Calculated properties

HSE06 + spin-orbit coupling run on alpha-Ca(BH4)2 (space group Fddd), holes finished: 600 K Seebeck coefficient when doped to 1e+18 carriers per cubic centimeter = 722 μV K⁻¹, 600 K Seebeck coefficient when doped to 1e+19 carriers per cubic centimeter = 524 μV K⁻¹, 600 K Seebeck coefficient when doped to 1e+20 carriers per cubic centimeter = 329 μV K⁻¹, 600 K Seebeck coefficient when doped to 1e+21 carriers per cubic centimeter = 154 μV K⁻¹
r²SCAN run on Cu2Au2Sb (space group P4/mbm) finished: electric field gradient V_zz at Cu = 2.40 ×10²¹ V/m², η of the EFG at Cu = 0.34, abs(C_Q) for Cu = 12.8 MHz, highest pure quadrupole resonance frequency of copper = 6.50 MHz, electric field gradient V_zz at Sb = 12.2 ×10²¹ V/m², η of the EFG at Sb = 0.00
HSE06 run on rhombohedral Ca2BaSeO6 (space group R-3), (0001) biaxial strain, ε = -1% finished: min. optical phonon freq. at Γ (imag. as negative) = 94.06 cm-1
r²SCAN run on orthorhombic Al4AuRuY2 (space group Amm2) finished: spectral extent of optical hyperbolicity = 0.00 eV, avg. Im ε_inter for λ from 800 to 2500 nm = 31